LaCuBi$_2$ in P4/nmm, #129 was studied in r2SCAN+rVV10, where its Poisson ratio equals 0.31, its density equals 9.77 g/cm³ and its hydrostatic bulk modulus equals 64.4 GPa.